According to strained cells' levels (r2SCAN, without spin-orbit coupling), TiRuTe in No. 216 (temperature: 300, bands: hse06, carriers: holes, doping: 19) has a deformation potential E<sub>def</sub> of the valence band of 1.3 eV.
According to strained cells' levels (r2SCAN, without spin-orbit coupling), Cu<sub>2</sub>HgSiS<sub>4</sub> in No. 121 (temperature: 600, bands: hse06, carriers: holes, doping: 19) has a deformation potential E<sub>def</sub> of the valence band of 1.5 eV.
According to strained cells' levels (r2SCAN, without spin-orbit coupling), K2WO4 in C2/m has a deformation potential E<sub>def</sub> of the valence band of 1.3 eV.
According to strained cells' levels (r2SCAN, without spin-orbit coupling), ordered Mg<sub>0.75</sub>Cd<sub>0.25</sub>Sb<sub>2</sub> in No. 21 (temperature: 600, bands: hse06, carriers: holes, doping: 19) has a deformation potential E<sub>def</sub> of the valence band of 1.2 eV.